At the r²SCAN+rVV10 level, CH$_6$N$_6$O [P2$_1$/c] shows an electric field gradient (EFG) V$_{zz}$ at carbon nuclei of -1.83 ×10²¹ V/m², a (V$_{xx}$ − V$_{yy}$)/V$_{zz}$ at the C site of 0.68, an electric field gradient (EFG) V$_{zz}$ at oxygen nuclei of 12.8 ×10²¹ V/m², a (V$_{xx}$ − V$_{yy}$)/V$_{zz}$ at the O site of 0.59, an O NQCC (absolute value) of 7.93 MHz and a highest zero-field quadrupole resonance frequency of the O nuclei of 2.24 MHz.

According to r²SCAN, SnIn$_2$Au$_3$ [P2$_1$/m] has a N(E$_F$) with SOC of 0.37 per eV per atom.

According to r²SCAN, GaTa$_4$C$_2$As [P$\bar{6}$m2] has a 2p-projected electron count per C site in the occupied bands of 3.3, a centre of gravity of the occupied C 2p states with respect to the Fermi energy of -5.36 eV, a 4s-projected electron count per As site in the occupied bands of 1.5, a centre of gravity of the occupied As 4s states with respect to the Fermi energy of -12.43 eV, a 4p-projected electron count per As site in the occupied bands of 3.6 and a centre of gravity of the occupied As 4p states with respect to the Fermi energy of -4.56 eV.

At the r²SCAN level, Zn$_4$Au$_5$Ag [P4/mmm] shows an average QTAIM charge of Ag of 0.20 e, an average QTAIM charge of Au of -0.55 e and an average QTAIM charge of Zn of 0.63 e.

At the r²SCAN level, a-W$_{57}$Ti$_{35}$Zn$_8$ (at.%) (remark: a learned potential made the glass) shows a dens. of 12.834 g/cc, a CN_avg of 12.652, an average distance between bonded atoms of 2.879 angstrom and a formation energy relative to the pure elements of 0.227 eV/atom.

According to r²SCAN, Pu$_2$UN$_4$ [Pbam] has a 6d-projected electron count per U site in the occupied bands of 1.8, a centre of gravity of the occupied U 6d states with respect to the Fermi energy of -4.20 eV, a 5f-projected electron count per U site in the occupied bands of 2.6, a centre of gravity of the occupied U 5f states with respect to the Fermi energy of -2.34 eV, a 6d-projected electron count per Pu site in the occupied bands of 1.5 and a centre of gravity of the occupied Pu 6d states with respect to the Fermi energy of -3.61 eV.

According to r²SCAN, the (110) surface of Fe2CoCu [P4/mmm] has an electron work function of 4.80 eV.

According to SevenNet-l3i5 (machine-learned potential), V$_2$HfN [P4/nmm] has a lowest zone-center optical phonon frequency (negative if imaginary) of 82.25 cm⁻¹.

At the HSE03 level, Fe$_7$Pd$_3$ [C2/m] shows a calculated band-gap energy of 0.00 eV.

At the r²SCAN level, PtCoFe$_4$Si$_2$ [P$\bar{4}$m2] shows a ρ × λ (worst axis) of 15.9 ×10⁻¹⁶ Ω m² and a spin polarization of the current of 100 %.

At the r²SCAN+U level, (VO)$_3$(AsO$_4$)$_2$·2H$_2$O [P$\bar{1}$] shows an elastic constant C$_{11}$ of 112 GPa, an elastic constant C$_{12}$ of 34.4 GPa, an elastic constant C$_{13}$ of 48.2 GPa, an elastic constant C$_{22}$ of 168 GPa, an elastic constant C$_{23}$ of 48.9 GPa and an elastic constant C$_{33}$ of 209 GPa.

According to r²SCAN, RuV$_2$C [R$\bar{3}$m] has an elastic constant C$_{11}$ of 507 GPa, an elastic constant C$_{12}$ of 151 GPa, an elastic constant C$_{13}$ of 155 GPa, an elastic constant C$_{33}$ of 526 GPa, an elastic constant C$_{44}$ of 84.7 GPa and an elastic constant C$_{14}$ of 43.2 GPa.

According to MACE-MPA-0 (machine-learned potential), Ni$_2$ZrHfGe$_4$ [P4mm] has a bulk elastic modulus of 120 GPa.

According to r²SCAN+rVV10, In$_3$AgK$_2$Se$_6$ [C2/c] has a lattice parameter along the a axis of 11.674 angstrom, a length of lattice vector b of 11.668 angstrom, a length of lattice vector c of 21.268 angstrom and a β angle of 98.10 °.

According to r²SCAN+rVV10 with HSE06 band edges, Al on Si's site in dehydroxylated pyrophyllite (Al2Si4O11) [P-1] (site 2i at 0.41 0.14 0.3) (remark: further charges may be stable) has a full width at half maximum of the emission band at room temperature for electron capture at charge 0 of 0.78 eV.

At the r²SCAN+rVV10 level, Zn3SiAs4 [I-42m] shows a shear modulus of 17 GPa and an E-modulus of 48 GPa.

According to r²SCAN, Li2RuSnN [P4/mmm] has a N(E$_F$) with SOC of 0.18 per eV per atom.

According to r²SCAN, Pd6InGe [P4/mmm] has a ħω_p (intraband, unscreened) of 3.92 eV, a lowest of the three principal unscreened plasma energies of 3.87 eV, a localized surface plasmon resonance quality factor −ε$_1$/ε$_2$ at 633 nm of 0.23, an α$_s$ (opaque sample) of 37 %, a daylight transmittance of a 10 nm film of 14 % and a width of the hyperbolic region of 0.00 eV.

At the r²SCAN with HSE06 band edges level, cobalt at the lithium position (Co$_{Li}$) in α-lithium orthoborate (4e (0.01, 0.23, 0.48)) shows a number of unpaired electrons (q = +1) of 3, a number of unpaired electrons (q = 0) of 2, a number of unpaired electrons (q = -1) of 1 and a number of unpaired electrons (q = -2) of 0.00.

At the r²SCAN level, Rh$_2$Zr [C2/m] shows a ratio of absorption cross-section to particle volume for a small sphere suspended in water at wavelengths of 400 to 700 nm of 10 μm²/μm³ and a ratio of absorption cross-section to particle volume for a small sphere suspended in water at wavelengths of 700 to 1350 nm of 4.7 μm²/μm³.

According to r²SCAN, Ti$_6$PdN$_4$ [Cmcm] has an average QTAIM atomic volume of Pd of 23.2 Å3, an average QTAIM atomic volume of Ti of 9.2 Å3 and an average QTAIM atomic volume of N of 11.7 Å3.

According to r²SCAN, MnMo$_4$V$_5$ [P4/mmm] has a net magnetization of 0.04 μB per atom.

At the r²SCAN+U+rVV10 level, CuCa$_2$O$_2$Br$_2$ [I4/mmm] shows an E above hull of 0.0 meV/atom and a crystallographic density D$_x$ of 4.38 g/cc.

According to r²SCAN, GaNi$_5$B [P4/mmm] has an average QTAIM atomic volume of Ni of 10.8 Å3, an average QTAIM atomic volume of Ga of 10.9 Å3 and an average QTAIM atomic volume of B of 7.6 Å3.